Compound & Space group & Functional & u$_{rms}$(O) along a at 298 K [Å] & Root-mean-square displacement of oxygen atoms along b at 298 K [Å] & 298 K rms displacement ⟨u_c²⟩^(1/2) of oxygen atoms [Å] \\
\hline
Cd3BeO4 & Pmn21 & r²SCAN & 0.097 & 0.097 & 0.103 \\